Computed values

* TcRu₃ (space group #194): r²SCAN energy above the ground-state hull 0.0 meV/atom, cohesive energy 6.36 eV atom⁻¹, DOS at E_F 0.73 per eV per atom, unrenormalised electronic heat capacity coefficient 6.88 mJ/(mol K²), D_calc 12.21 g/cm3